Crystal  Symmetry  Case  Theory  Remark  Result
Mn6Hg2S7Se  P3m1  -  DFT-r2SCAN  not the ground state  maximum local spin moment 4.480 μ_B
InHg2CuS4  Pmn2_1  sulfur monovacancy (VS), Wyckoff site 2a, x = 0, y = 0.16, z = 0.65  r2SCAN with HSE06 band edges  further charges may be stable  E(2+/0) - E_VBM 0.28 eV; E_CBM - E(2+/0) 0.44 eV
Mo3Nb  Fm-3m  -  WC  -  C44 89.48 GPa; isotropic Poisson ratio (VRH) 0.309; longitudinal wave speed c_L in a polycrystal 6.330 km/s; isotropic aggregate V_S 3.325 km/s; Θ_D (elastic) 440.8 K
WTiN  P4/nmm  -  DFT-HSE06  -  calculated electronic band gap 0.00 eV
AgDyO2  R-3m  -  DFT-r2SCAN  -  lattice thermal conductivity along the a axis at 300 K from the Boltzmann transport equation with r2SCAN 11.39 W m⁻¹ K⁻¹; r2SCAN lattice thermal conductivity κ_L in the b direction at 300 K from the phonon Boltzmann equation 11.39 W m⁻¹ K⁻¹; phonon thermal conductivity along the c axis at 300 K from r2SCAN Boltzmann transport calculations 13.08 W m⁻¹ K⁻¹; r2SCAN BTE mean free path Λ_50 at 50% thermal conductivity accumulation at 300 K 49.1 nm; Tr(κ_L)/3 of the isotopically pure material at 300 K (BTE, r2SCAN functional) 12.04 W m⁻¹ K⁻¹; four-phonon scattering fraction for heat-carrying modes at 300 K from the Boltzmann transport equation with r2SCAN 26.3 %
Ga2Cu2Sr3  Pbcm  -  DFT-r2SCAN  -  volume 25.3 Å3/atom
PbRb2Br3Cl  Immm  -  r2SCAN+rVV10  -  electron mass parallel to the b-axis 0.097 m_0; electron effective mass along a 0.93 m_0
AlInAu2Sr  I-4m2  -  DFT-r2SCAN  -  interband contribution to ε_2 at 3 eV 7.6; interband contribution to ε_2 at 5 eV 4.9